[r²SCAN shifted to the HSE06 gap] ordered Ta0.5Nb1.5P3O12 (space group R3): calculated optical absorption onset relative to Eg = 0.01 eV, optical absorption edge at 10 μm⁻¹ (direct transitions only) = 0.79 eV, 589 nm absorption coefficient due to k-conserving transitions = 0.16 per μm, ideal PCE at 0.5 μm absorber thickness (direct transitions only) = 18.1 %
[r²SCAN+rVV10 shifted to the HSE06 gap] K2TcI4Br2 (space group C2/m): calculated optical absorption onset relative to Eg = 0.28 eV, optical absorption edge at 10 μm⁻¹ (direct transitions only) = 2.31 eV, 589 nm absorption coefficient due to k-conserving transitions = 0.27 per μm, ideal PCE at 0.5 μm absorber thickness (direct transitions only) = 17.0 %